DFT results

According to DFT (r2SCAN), Y<sub>3</sub>Pd<sub>8</sub>Au [R3m] has an energy above the ground-state hull of 137 meV atom⁻¹, a cohesive energy of the solid of 4.81 eV/atom, an electronic density of states at the Fermi level N(E<sub>F</sub>) of 0.49 per eV per atom, a bare Sommerfeld coefficient of 13.8 mJ/(mol K²), a calculated density of 10.02 g/cc and a DFT+SOC formation energy of -0.758 eV/atom. According to DFT (r2SCAN), Ca<sub>2</sub>NiSi<sub>2</sub> [C2/m] has an energy above the ground-state hull of 87 meV atom⁻¹, a cohesive energy of the solid of 4.16 eV/atom, an electronic density of states at the Fermi level N(E<sub>F</sub>) of 0.49 per eV per atom, a bare Sommerfeld coefficient of 5.75 mJ/(mol K²) and a calculated density of 3.11 g/cc. According to DFT (r2SCAN), CuAgAu<sub>3</sub> [C2/m] has an energy above the ground-state hull of 55 meV atom⁻¹, a cohesive energy of the solid of 3.41 eV/atom, an electronic density of states at the Fermi level N(E<sub>F</sub>) of 0.29 per eV per atom, a bare Sommerfeld coefficient of 3.35 mJ/(mol K²), a calculated density of 15.28 g/cc and a DFT+SOC formation energy of -0.011 eV/atom. At the DFT (r2SCAN) level, VFe<sub>5</sub>Pt<sub>6</sub> [Cmmm] shows an energy above the ground-state hull of 0.0 meV atom⁻¹, a cohesive energy of the solid of 5.59 eV/atom, an electronic density of states at the Fermi level N(E<sub>F</sub>) of 0.52 per eV per atom, a bare Sommerfeld coefficient of 14.5 mJ/(mol K²), a calculated density of 14.87 g/cc and a DFT+SOC formation energy of -0.404 eV/atom.